First-principles data

CdGa12K4P4Sb6 in #217
functional: r2SCAN
unit cell volume (54 atoms): 1332 Å³

GePt5 in #2
functional: HSE06
unit cell volume (Z = 1): 91.28 Å³

Au2Ba in #191
functional: mBEEF
unit cell volume: 85.97 Å³
number of formula units Z: 1

MgCd3S2Se2 in R3m
functional: HSE06
unit cell volume (hexagonal axes): 636.3 Å³
number of formula units Z: 3

CsF3Sr in #221
functional: PBEsol
remark: doubtful
unit cell volume: 106.3 Å³
number of formula units Z: 1
volume per atom: 21.26 Å³

CoGeNi3Pt in #156
functional: MACE-MPA-0 (machine-learned potential)
unit cell volume (6 atoms): 73.52 Å³

VCuIn2 in P4/mmm
functional: N12
unit cell volume (4 atoms): 66.85 Å³

HfPTa2 in #63
functional: r2SCAN
unit cell volume: 274.4 Å³
number of atoms in the cell: 16
volume per atom: 17.15 Å³